Computed values

crystal  symmetry  theory  effective hole mass parallel to the ab plane [m_0]  mh* along c [m_0]
Ba₃Cu₃Sc₄O₁₂  I4/mcm  r2SCAN  3.7  3.7
FrScS₂  R3̄m  r²SCAN+rVV10  1.4  0.52